First-principles data

crystal; symmetry; method; remark; result; expt.
wurtzite CSi; -; r2SCAN; -; "E_hull 0.0 meV/atom; atomization energy per atom 6.44 eV per atom; D_calc 3.22 g cm⁻³"; "density 3.2 g/cm³ (2H wurtzite, single crystal, X-ray density, X-ray diffraction); CSi (phase not stated): cohesive energy 6.15 eV per atom"
orthorhombic CdPuRbSe3; Cmcm, #63; r2SCAN+rVV10; -; "E_hull 3 meV/atom; atomization energy per atom 3.78 eV per atom; D_calc 6.18 g cm⁻³; energy of formation including the spin-orbit interaction -1.435 eV per atom"; -
trigonal Nb5O14Rb3; P31m, #157; r2SCAN; -; "E_hull 13 meV/atom; atomization energy per atom 6.15 eV per atom; D_calc 4.73 g cm⁻³"; -
C22H24N2O8; P-1; r2SCAN+rVV10; -; "E_hull 156 meV/atom; atomization energy per atom 4.98 eV per atom; D_calc 1.48 g cm⁻³"; -
CdRuTeO6; P-31c; r2SCAN; -; "E_hull 14 meV/atom; atomization energy per atom 4.14 eV per atom; D_calc 6.45 g cm⁻³; energy of formation including the spin-orbit interaction -1.168 eV per atom"; -
RbNa5Te3; Cmcm; r2SCAN+rVV10; -; "E_hull 38 meV/atom; atomization energy per atom 2.66 eV per atom; D_calc 3.26 g cm⁻³; energy of formation including the spin-orbit interaction -1.094 eV per atom"; -
Mn3Cr2V(PO4)6; P1; r2SCAN+U; -; "E_hull 90 meV/atom; D_calc 3.49 g cm⁻³"; -
trigonal AgBaF6Ga; P312, #149; r2SCAN; -; "E_hull 51 meV/atom; atomization energy per atom 4.40 eV per atom; D_calc 4.68 g cm⁻³"; -
tetragonal FH5K2Si; I4mm, #107; r2SCAN; -; "E_hull 0.0 meV/atom; atomization energy per atom 2.89 eV per atom; D_calc 1.80 g cm⁻³"; -
triclinic C16H19CrS2; P-1, #2; r2SCAN+rVV10; -; "E_hull 120 meV/atom; atomization energy per atom 4.79 eV per atom; D_calc 1.51 g cm⁻³"; -
monoclinic Na3Pu2Se6Tl; C2/m, #12; r2SCAN+rVV10; -; "E_hull 25 meV/atom; atomization energy per atom 3.84 eV per atom; D_calc 6.41 g cm⁻³; energy of formation including the spin-orbit interaction -1.393 eV per atom"; -
orthorhombic GeN5NbTb2; Cmc21, #36; r2SCAN; 4f levels left out; "E_hull 0.0 meV/atom; D_calc 8.40 g cm⁻³"; -
monoclinic CsI6MgV; C2, #5; r2SCAN+U+rVV10; -; "E_hull 67 meV/atom; D_calc 4.04 g cm⁻³; energy of formation including the spin-orbit interaction -1.004 eV per atom"; -
tetragonal Al4BaBi2O12; I4/m, #87; r2SCAN; -; "E_hull 11 meV/atom; atomization energy per atom 5.34 eV per atom; D_calc 6.27 g cm⁻³; energy of formation including the spin-orbit interaction -2.398 eV per atom"; -
monoclinic Cs3NpO6Sr2; C2/m, #12; r2SCAN; -; "E_hull 3 meV/atom; atomization energy per atom 4.85 eV per atom; D_calc 6.23 g cm⁻³; energy of formation including the spin-orbit interaction -2.608 eV per atom"; -
triclinic C9H10BF4NO2; P-1, #2; r2SCAN+rVV10; -; "E_hull 154 meV/atom; atomization energy per atom 5.00 eV per atom; D_calc 1.66 g cm⁻³"; -
CaBi2Se4; R-3m; r2SCAN+rVV10; -; "E_hull 19 meV/atom; atomization energy per atom 3.55 eV per atom; D_calc 6.49 g cm⁻³; energy of formation including the spin-orbit interaction -0.885 eV per atom"; -
triclinic C18H13N3O; P-1, #2; r2SCAN+rVV10; -; "E_hull 216 meV/atom; atomization energy per atom 5.35 eV per atom; D_calc 1.45 g cm⁻³"; -
monoclinic CsPmS3Sn; P21/m, #11; r2SCAN+rVV10; 4f levels left out; "E_hull 27 meV/atom; D_calc 4.19 g cm⁻³; energy of formation including the spin-orbit interaction -1.574 eV per atom"; -
trigonal Ge3O11Pb5; P3, #143; r2SCAN; -; "E_hull 0.0 meV/atom; atomization energy per atom 4.57 eV per atom; D_calc 7.25 g cm⁻³; energy of formation including the spin-orbit interaction -1.487 eV per atom"; density 7.326 g/cm³ (trigonal, X-ray density)
monoclinic Br6Cs3Mo; P21/c, #14; r2SCAN+U+rVV10; -; "E_hull 43 meV/atom; D_calc 4.08 g cm⁻³"; -
monoclinic C13H13N3O3; P21, #4; r2SCAN+rVV10; -; "E_hull 210 meV/atom; atomization energy per atom 5.01 eV per atom; D_calc 1.50 g cm⁻³"; -
tetragonal Ga7InY12; I4/mcm, #140; r2SCAN; -; "E_hull 0.0 meV/atom; atomization energy per atom 4.25 eV per atom; D_calc 5.41 g cm⁻³"; -
RbTl2Ga3F12; R-3m; r2SCAN; -; "E_hull 7 meV/atom; atomization energy per atom 4.09 eV per atom; D_calc 5.51 g cm⁻³; energy of formation including the spin-orbit interaction -2.736 eV per atom"; -